Computed values

We ran DFT-r2SCAN on Nb2Ba5O10 [Cmc21, #36] (remark: signs depend on the cell's orientation) and found that its second-harmonic coefficient (d32) is -1.72 pm/V, its second-harmonic coefficient (d31) is 1.52 pm/V and its second-harmonic coefficient (d33) is 0.24 pm/V.

We ran DFT-r2SCAN on wurtzite-derived Mg2PN3 (remark: signs depend on the cell's orientation) and found that its second-harmonic coefficient (d32) is 1.30 pm/V, its second-harmonic coefficient (d31) is 0.90 pm/V and its second-harmonic coefficient (d33) is -0.25 pm/V.

We ran DFT-r2SCAN on AlZn2AgS4 [I-42m, #121] (remark: signs depend on the cell's orientation) and found that its second-harmonic coefficient (d14) is -7.22 pm/V.

When ScIn(AsO4)2 [I-4m2] is calculated with DFT-r2SCAN (remark: signs depend on the cell's orientation), the second-harmonic coefficient (d31) is 1.19 pm/V.

We ran DFT-r2SCAN on CaBr2·6H2O [P321, #150] (remark: signs depend on the cell's orientation) and found that its second-harmonic coefficient (d11) is 0.23 pm/V.

When Al2Mg2BaN4 [Cm, #8] is calculated with DFT-r2SCAN (remark: signs depend on the cell's orientation), the second-harmonic coefficient (d12) is 7.50 pm/V, the second-harmonic coefficient (d11) is -4.89 pm/V, the second-harmonic coefficient (d33) is -4.59 pm/V, the second-harmonic coefficient (d13) is -2.86 pm/V, the second-harmonic coefficient (d31) is -2.60 pm/V and the second-harmonic coefficient (d32) is -0.38 pm/V.

When Ag2In2SiS6 [Cc] is calculated with DFT-r2SCAN (remark: signs depend on the cell's orientation), the second-harmonic coefficient (d11) is 7.17 pm/V, the second-harmonic coefficient (d32) is 7.00 pm/V, the second-harmonic coefficient (d31) is 4.72 pm/V, the second-harmonic coefficient (d13) is -4.46 pm/V, the second-harmonic coefficient (d33) is -4.35 pm/V and the second-harmonic coefficient (d12) is 0.83 pm/V.

When zinc-blende BeSe [F-43m, #216] is calculated with DFT-r2SCAN (remark: signs depend on the cell's orientation), the second-harmonic coefficient (d14) is 3.49 pm/V.

We ran DFT-r2SCAN on Mg2AsPO7 [Cm] (remark: signs depend on the cell's orientation) and found that its second-harmonic coefficient (d31) is 0.33 pm/V, its second-harmonic coefficient (d33) is -0.32 pm/V, its second-harmonic coefficient (d32) is 0.28 pm/V, its second-harmonic coefficient (d13) is -0.21 pm/V, its second-harmonic coefficient (d11) is 0.09 pm/V and its second-harmonic coefficient (d12) is -0.01 pm/V.